C5H2N4 (Pca2_1, #29) / r²SCAN+rVV10 / bulk modulus: 19 GPa
Mg3Ag3Zn2Ga (P-62m, #189) / r2SCAN meta-GGA / theoretical bandgap energy: 0.00 eV
ordered In0.5Al0.5P (I-42d, #122), interstitial Al / r²SCAN with HSE06 band edges (remark: further charges may be stable) / (3+/2+) thermodynamic transition level above the valence band edge: 1.06 eV / (3+/2+) thermodynamic transition level below the conduction band edge: 1.30 eV / (2+/+) thermodynamic transition level above the valence band edge: 1.50 eV / (2+/+) thermodynamic transition level below the conduction band edge: 0.85 eV / (+/0) thermodynamic transition level above the valence band edge: 2.31 eV / (+/0) thermodynamic transition level below the conduction band edge: 0.04 eV
In2GeS4 (Pnma, #62), S vacancy defect, Wyckoff 4c, x = 0.38, y = 0.25, z = 0.47 / HSE06 hybrid DFT (remark: further charges may be stable) / (2+/0) thermodynamic transition level above the valence band edge: 0.91 eV / (2+/0) thermodynamic transition level below the conduction band edge: 0.38 eV
Na2Ca3PuO6 (C2/m) / r2SCAN meta-GGA / effective mass of holes in a direction inclined at 13° to [101]: 8.4 m₀ / effective mass of holes in a direction inclined at 13° to [10−1]: 23 m₀ / b-axis hole effective mass: 25 m₀
BaAuIn2 (Cmcm, #63) / r2SCAN meta-GGA / plasma energy ħω_p: 3.92 eV / rms band velocity at the Fermi level: 6.09 ×10⁵ m/s / interconnect figure of merit ρλ: 20.8 ×10⁻¹⁶ Ω m² / lowest free-carrier plasma energy: 3.31 eV / largest principal value of ωp: 4.33 eV / figure of merit ρλ along the optimal transport axis: 17.6 ×10⁻¹⁶ Ω m²
Sc2CuS (Cmcm, #63) / PET-OMat-S (machine-learned potential) / volume: 17.9 Å³/atom
La4Ga6O15 (Ima2, #46) / r2SCAN meta-GGA (remark: signs depend on the cell's orientation) / r42^el: -0.10 pm/V / r51^el: -0.04 pm/V / r13^el: -0.04 pm/V / r23^el: -0.10 pm/V / r33^el: 0.16 pm/V
BeAl2SiN4 (I-42m), P on Si's site / HSE06 hybrid DFT / (+/0) thermodynamic transition level above the valence band edge: 4.62 eV / (+/0) thermodynamic transition level below the conduction band edge: 0.07 eV
Sr2HfSnO6 (P2_1/c, #14), valence-band holes / HSE06 + spin-orbit coupling / S (600 K, doping 1e+18 cm⁻³): 833 μV K⁻¹ / S (600 K, doping 1e+19 cm⁻³): 635 μV K⁻¹ / S (600 K, doping 1e+20 cm⁻³): 437 μV K⁻¹ / S (600 K, doping 1e+21 cm⁻³): 242 μV K⁻¹
LiTlTcF6 (P-31c, #163) / r2SCAN meta-GGA / magnetic moment: 0.00 μ_B/atom
MgFeCrO4 (P4_122, #91), 600 K / r²SCAN+U / a-axis lattice thermal conductivity: 12 W/m-K / κ_lat (b axis): 12 W/m-K / lattice thermal conductivity κl in the c direction: 13 W/m-K
Tl2SeOF4 (Cmcm, #63) / r²SCAN+rVV10 / density of states effective mass of holes: 1.5 m₀ / effective valence band density of states (300 K): 4.5e+19 cm^-3 / energy spacing of the two uppermost valence bands: 0.21 eV
NbNiB3 (Cmcm, #63) / r2SCAN meta-GGA / Ni local moment: 0.14 μB
K2CuCl3 (Pnma, #62), electron transport / r²SCAN + spin-orbit coupling / S (300 K, doping 1e+18 cm⁻³): -389 μV K⁻¹ / S (300 K, doping 1e+19 cm⁻³): -199 μV K⁻¹ / S (300 K, doping 1e+20 cm⁻³): -68 μV K⁻¹
ZrN (100) (Fm-3m)/RbHoS2 (10-11) (R-3m) interface / r²SCAN+rVV10 (remark: this method failed a lab check: work of separation) / interfacial work of separation: 0.49 J m-2
Ca5AgAu2 (I4/mcm, #140) / r2SCAN meta-GGA / resistivity × MFP, worst axis: 26.3 ×10⁻¹⁶ Ω m²
Mg2Pt3O8 (C2/m, #12), H in an interstitial position / HSE06 hybrid DFT / (+/0) thermodynamic transition level above the valence band edge: 1.97 eV / (+/0) thermodynamic transition level below the conduction band edge: 1.07 eV / (0/-) thermodynamic transition level above the valence band edge: 2.52 eV / (0/-) thermodynamic transition level below the conduction band edge: 0.52 eV
MgCu2Ga4 (C2/m, #12) / r2SCAN meta-GGA / mean atoms-in-molecules (AIM) basin volume for Mg: 6.7 Å3 / mean atoms-in-molecules (AIM) basin volume for Cu: 14.3 Å3 / mean atoms-in-molecules (AIM) basin volume for Ga: 18.9 Å3
KGaH4 (Pnma, #62) / r²SCAN shifted to the HSE06 gap / refractive index n (λ → ∞): 1.65 / ε_inf: 2.73 / 589 nm refractive index: 1.68 / long-wavelength birefringence: 0.005 / Δn at 589 nm: 0.006 / Abbe coefficient: 31
La4PtAg2In (R-3m, #166) / r2SCAN meta-GGA / R(450 nm): 46 % / R(550 nm): 56 % / R(633 nm): 53 % / R(650 nm): 53 %
BiAsSe (Pnma), Sn substituting for As, 1 in 8 / DFT (PBEsol) / electronic density of states near the Fermi level (within about 0.4 eV): 0.196 states/eV per atom
Sn2GeAsP2 (Fmm2) / r2SCAN meta-GGA / bulk modulus: 68 GPa
ZnVO3 (P-1, #2) / r²SCAN+U / bulk modulus: 56 GPa
LiCu3S2 (Ibam, #72) / r²SCAN shifted to the HSE06 gap / na(589 nm): 2.55 / refractive index at 589 nm for light polarized along b: 2.58 / refractive index nc at 589 nm: 2.78
BeZn2SeTe2 (P3m1, #156) / DFT (PBEsol) / volume: 24.1 Å³/atom
ZnInGaSe3S (P1, #1) / r²SCAN+rVV10 / mean vibrational wavenumber of the Zn sublattice: 146 cm-1 / mean vibrational wavenumber of the In sublattice: 127 cm-1 / mean vibrational wavenumber of the Ga sublattice: 179 cm-1 / mean vibrational wavenumber of the Se sublattice: 154 cm-1 / mean vibrational wavenumber of the S sublattice: 255 cm-1
epsilon-Fe3N / DFT (PBEsol) / min. optical phonon freq. at Γ (imag. as negative): 137.5 cm-1
YAu4ZnAl2 (R-3m, #166) / r2SCAN meta-GGA (remark: metallic, and in good metals electrons carry most of the heat) / Pugh's ductility index (B/G): 3.29 / longitudinal sound velocity vL: 3.72 km s⁻¹ / transverse speed of sound: 1.73 km s⁻¹ / average elastic wave velocity vm: 1.95 km s⁻¹ / characteristic Debye temperature Θ: 221 K / amorphous limit of the lattice thermal conductivity: 0.58 W/m-K
URhSi5 (P4/mmm, #123) / r2SCAN meta-GGA / theoretical bandgap energy: 0.00 eV
Co(OH)2 (C2/m, #12) / r²SCAN+U+rVV10 / energy above the convex hull: 12 meV per atom / volumetric mass density: 3.79 g cm⁻³; vs experiment: Co(OH)2 (β, C6 type, P-3m1): density 3.81 g/cm³
LaRh3Ga2 (P6/mmm, #191) / r2SCAN meta-GGA / E_form: -0.87 eV atom⁻¹